Computed values

Compound, Symmetry, Functional, Result
WTiB, "Fmmm, No. 69", DFT (r2SCAN), zz component of the Ti electric-field-gradient tensor in its principal axis system 1.79 ×10²¹ V/m²; asymmetry parameter of the electric field gradient at Ti 0.07; absolute value of the nuclear quadrupole coupling constant of titanium 10.7 MHz; highest Ti NQR frequency 2.29 MHz; zz component of the W electric-field-gradient tensor in its principal axis system -3.64 ×10²¹ V/m²; asymmetry parameter of the electric field gradient at W 0.17
C18H10CrO5, "P-1, No. 2", r2SCAN+rVV10, zz component of the Cr electric-field-gradient tensor in its principal axis system 2.79 ×10²¹ V/m²; asymmetry parameter of the electric field gradient at Cr 0.05; absolute value of the nuclear quadrupole coupling constant of chromium 10.1 MHz; highest Cr NQR frequency 5.06 MHz
Y2CaTe3, "Immm, No. 71", r2SCAN+rVV10, zz component of the Ca electric-field-gradient tensor in its principal axis system -0.40 ×10²¹ V/m²; asymmetry parameter of the electric field gradient at Ca 0.20; absolute value of the nuclear quadrupole coupling constant of calcium 0.395 MHz; highest Ca NQR frequency 0.084 MHz; zz component of the Y electric-field-gradient tensor in its principal axis system 0.73 ×10²¹ V/m²; asymmetry parameter of the electric field gradient at Y 0.51
AlFe4V3, "Pmmm, No. 47", DFT (r2SCAN), zz component of the Al electric-field-gradient tensor in its principal axis system 1.40 ×10²¹ V/m²; asymmetry parameter of the electric field gradient at Al 0.46; absolute value of the nuclear quadrupole coupling constant of aluminum 4.95 MHz; highest Al NQR frequency 1.43 MHz
RbGaCr2O8, C2/m, DFT (r2SCAN), zz component of the Rb electric-field-gradient tensor in its principal axis system -4.81 ×10²¹ V/m²; asymmetry parameter of the electric field gradient at Rb 0.17; absolute value of the nuclear quadrupole coupling constant of rubidium 15.5 MHz; highest Rb NQR frequency 7.80 MHz; zz component of the Ga electric-field-gradient tensor in its principal axis system 0.99 ×10²¹ V/m²; asymmetry parameter of the electric field gradient at Ga 0.38
Ca6Ag3N, P21/c, DFT (r2SCAN), zz component of the N electric-field-gradient tensor in its principal axis system -0.83 ×10²¹ V/m²; asymmetry parameter of the electric field gradient at N 0.88; absolute value of the nuclear quadrupole coupling constant of nitrogen 0.410 MHz; highest N NQR frequency 0.397 MHz
PdZr6C4, "Cmcm, No. 63", DFT (r2SCAN), zz component of the Pd electric-field-gradient tensor in its principal axis system -13.8 ×10²¹ V/m²; asymmetry parameter of the electric field gradient at Pd 0.38; absolute value of the nuclear quadrupole coupling constant of palladium 221 MHz; highest Pd NQR frequency 64.6 MHz
ZnCdK2Cl6, "R-3, No. 148", r2SCAN+rVV10, zz component of the K electric-field-gradient tensor in its principal axis system 0.98 ×10²¹ V/m²; asymmetry parameter of the electric field gradient at K 0.00; absolute value of the nuclear quadrupole coupling constant of potassium 1.43 MHz; highest K NQR frequency 0.713 MHz; zz component of the Cd electric-field-gradient tensor in its principal axis system 1.29 ×10²¹ V/m²; asymmetry parameter of the electric field gradient at Cd 0.00